Calculated properties

DFT (r2SCAN) run on CoNi9Sb2 in P4/mmm finished: dNN(Co–Ni) = 2.46 Å, shortest Ni–Ni bond length = 2.46 Å, dNN(Ni–Sb) = 2.58 Å